First-principles data

Q: What does PBEsol give for Ag1 Cd2 In2 Na1 S6 [Pm] (1 + 1 superlattice) (remark: doubtful: the gap is so narrow that the bands may be inverted)?
A: The mean electron effective mass is 0.12 electron masses.

Task: estimate the r2SCAN result for Hf2 Si1 [I4/mcm] (at 300 K).
Answer: cubic forces at classical thermal displacements percent of harmonic 11, four phonon percent of heat carrying phonons scattering 18 and tunnelling percent of conductivity 0.00

Task: estimate the r2SCAN result for Hf1 Mo1 Pd1 Ti1 [P4mm].
Answer: shear modulus 55.2 GPa, Young's modulus 149 GPa, Poisson ratio 0.35, density 10.5 g/cm³, hydrostatic bulk modulus 167 GPa and universal anisotropy index 0.35

Q: What does r²SCAN+rVV10 give for Br10 Mg3 Rb4 [I4/mmm]?
A: The electrons per atom (filled shells, Rb 4p) is 6.0, the band centre from the valence band top (filled shells, Rb 4p) is -9.35 eV, the electrons per atom (filled shells, Br 4p) is 5.8 and the band centre from the valence band top (filled shells, Br 4p) is -1.44 eV.

Task: estimate the r2SCAN result for Ag6 O6 P2 S1 Se1 [R3].
Answer: lowest optical phonon at the zone centre (negative if imaginary) 38.40 cm⁻¹, mean electronic relative permittivity 5.897 and long-wavelength refractive index (mean over directions) 2.428

Task: estimate the PBEsol result for Hf8Ru3Zn [P4/mmm] (remark: doubtful).
Answer: lattice constant c 21.21 Å

Task: estimate the r2SCAN result for Cu7 S2 Se2 [Cmmm].
Answer: interband ε2 (0.5 eV) 8.8, interband ε2 (0.75 eV) 4.2, interband ε2 (1 eV) 2.2, interband ε2 (1.25 eV) 1.7, interband ε2 (1.5 eV) 1.9 and interband ε2 (2 eV) 3.1

Task: estimate the r2SCAN result for CaC2-type BaC₂.
Answer: mean Bader basin volume (Ba) 27.5 Å³ and mean Bader basin volume (C) 21.0 Å³

Q: What does r2SCAN give for ordered MnGa₀.₅Al₀.₅ [Pmmm]?
A: The permittivity at 633 nm (ε1) is 1.9 and the permittivity at 633 nm (ε2) is 16.

Q: What does PBEsol + SOC give for InSb-IV [Cmcm]?
A: The electron phonon coupling lambda is 0.61, the three lowest branches share of lambda is 18 %, the superconducting temperature is 1.3 K, the superconducting temperature anisotropic is 1.3 K, the superconducting temperature by McMillan's formula is 1.5 K and the superconducting temperature by Allen and Dynes formula is 1.5 K.
Measurements on InSb (like A5) find a superconducting temperature of 4.8 K (quenched from 170 kbar into liquid nitrogen).

Task: estimate the r2SCAN result for Rb8Tl11 [R-3c].
Answer: shear modulus 6.7 GPa, Young's modulus 16.6 GPa, Poisson ratio 0.23, density 5.89 g/cm³, hydrostatic bulk modulus 10.4 GPa and universal anisotropy index 0.10

Q: What does r2SCAN give for ordered Hf₀.₅Ti₀.₅O₂ [C2/c]?
A: The volume is 10 Å³ per atom.